DFT results

Crystal & Symmetry & Case & Theory & Remark & Result \\
\hline
La$_{2}$Ni$_{2}$O$_{5}$ & C2/c & 2 GPa & hybrid DFT (HSE06) & - & net moment 0.22 μB per atom \\
SrCuAl & C2/m & - & DFT (r2SCAN) & - & quadrupole coupling size (Cu) 31.4 MHz; highest NQR line (Cu) 17.0 MHz; field gradient Vzz (Al) -2.65 ×10²¹ V/m²; field gradient's asymmetry (Al) 0.88; quadrupole coupling size (Al) 9.40 MHz; highest NQR line (Al) 2.54 MHz \\
Bi$_{4}$SnTe$_{7}$ & P$\bar{3}$m1 & hole transport & r2SCAN+SOC & The undoped crystal's own electrons and holes change the coefficient by 10 μV/K or more up to 10¹⁹ per cm³ at 300 K, up to 10²⁰ at 600 K and up to 10²⁰ at 900 K, and the second set's often at heavier doping and lower temperature too. Those values, of which some even have their sign reversed, hang on the gap, and on giving electrons and holes the same relaxation time. r2SCAN usually makes a gap too narrow. HSE06 gives these bands a gap of 0.06 eV & Seebeck coefficient at 300 K (doping 1e+18 per cm³) 96 μV/K; Seebeck coefficient at 300 K (doping 1e+19 per cm³) 178 μV/K; Seebeck coefficient at 300 K (doping 1e+20 per cm³) 114 μV/K \\
Tl$_{3}$ICl$_{2}$ & Immm & - & r2SCAN+rVV10 & - & mean Bader charge (Tl) 0.68 e; mean Bader charge (I) -0.57 e; mean Bader charge (Cl) -0.73 e \\